First-principles data

crystal & symmetry & method & result \\
\hline
ZnCu$_{4}$Ir & Cmmm, no. 65 & r2SCAN meta-GGA & volume of the conventional unit cell 147.1 Å³; number of atoms in the cell 12; volume per atom 12.26 Å³ \\
BiGdF$_{6}$ & Amm2, no. 38 & r2SCAN meta-GGA & volume of the conventional unit cell 208.2 Å³; number of formula units Z 2 \\
InSe & I4/mmm, no. 139 & DFT-LDA & volume of the conventional unit cell (Z = 4) 187.7 Å³; volume per atom 23.46 Å³ \\
cubic perovskite SnPbO$_{3}$ & Pm$\bar{3}$m, no. 221 & DFT (PBE) & volume of the conventional unit cell (Z = 1) 71.80 Å³ \\
Ge$_{3}$As$_{4}$ & P31c, no. 159 & DFT (PBEsol) & volume of the conventional unit cell (28 atoms) 680.1 Å³ \\
Cd$_{2}$KSbSe$_{4}$ & C2, no. 5 & r2SCAN+rVV10 & volume of the conventional unit cell (Z = 2) 444.8 Å³ \\
MgCaSrAsSb & Cmc2$_{1}$, no. 36 & PET-OMAD-S (machine-learned potential) & volume of the conventional unit cell (Z = 4) 574.7 Å³ \\
Al$_{2}$CuAg & P2/m, no. 10 & PET-OMAD-S (machine-learned potential) & volume of the conventional unit cell (4 atoms) 58.94 Å³ \\
In2Ga4Te3S3 & Cm & r2SCAN+D3(BJ) & volume of the conventional unit cell (Z = 2) 650.0 Å³; volume per atom 27.08 Å³ \\
CdNi3O4 & C2/m & SevenNet-l3i5 (machine-learned potential) & volume of the conventional unit cell 166.0 Å³; number of formula units Z 2 \\
ZnGd$_{2}$BaO$_{5}$ & Pnma, no. 62 & revPBE+D3 & volume of the conventional unit cell 513.7 Å³; number of formula units Z 4; volume per atom 14.27 Å³ \\
Mo$_{5}$Sc$_{4}$C$_{9}$ & C2/m, no. 12 & r2SCAN meta-GGA & volume of the conventional unit cell 397.1 Å³; number of atoms in the cell 36 \\
Ni$_{4}$Pt$_{3}$Co & C2, no. 5 & MACE-MPA-0 (machine-learned potential) & volume of the conventional unit cell 206.1 Å³; number of atoms in the cell 16 \\
Al$_{3}$Mg$_{9}$Na & C2/m, no. 12 & r2SCAN meta-GGA & volume of the conventional unit cell 576.7 Å³; number of formula units Z 2 \\
AuNiPt$_{4}$ & P4/mmm, no. 123 & MACE-MPA-0 (machine-learned potential) & volume of the conventional unit cell (6 atoms) 91.96 Å³ \\
Ti$_{2}$LaNaO$_{6}$ & P4/mmm, no. 123 & SevenNet-l3i5 (machine-learned potential) & volume of the conventional unit cell 119.6 Å³; number of formula units Z 1 \\
Ge5Sn & P3m1 & DFT (PBEsol) & volume of the conventional unit cell 149.0 Å³; number of atoms in the cell 6 \\
AgAl3 & C2/c & N12 & volume of the conventional unit cell 260.4 Å³; number of formula units Z 4 \\
LuLaCO & R3m, no. 160 & DFT (PBEsol) & volume of the conventional unit cell (hexagonal axes) 192.3 Å³; number of atoms in the cell 12 \\
BiCu3Se4 & I-42m & r2SCAN meta-GGA & volume of the conventional unit cell 373.1 Å³; number of atoms in the cell 16 \\
InSiTe$_{3}$ & R$\bar{3}$, no. 148 & vdW-DF3-opt1 & volume of the conventional unit cell (hexagonal axes) 918.4 Å³; number of formula units Z 6; volume per atom 30.61 Å³ \\
Zr$_{4}$C$_{3}$O & C2/m, no. 12 & r2SCAN meta-GGA & volume of the conventional unit cell (Z = 2) 205.6 Å³ \\
KNaSeS & P3m1, no. 156 & r2SCAN meta-GGA & volume of the conventional unit cell 115.8 Å³; number of formula units Z 1 \\
P-AuBr & - & optB88-vdW & volume of the conventional unit cell 224.8 Å³; number of formula units Z 4 \\